DFT results

formula & space group & functional & result \\
\hline
Ta4N5 & I4/m & r2SCAN & conventional cell volume (Z = 2) 201.9 Å³ \\
LiTi₂In₂ & I4/mmm & PBE & volume of the unit cell 188.9 Å³; number of formula units Z 2 \\
TlBa₆Bi₅Cl₃₀ & P1̄ & HSEsol & unit cell volume 1342 Å³; number of atoms in the cell 42 \\
BaSr₃V₂O₈ & Amm2 & PET-OMat-S (machine-learned potential) & unit-cell volume 402.5 Å³; number of formula units Z 2 \\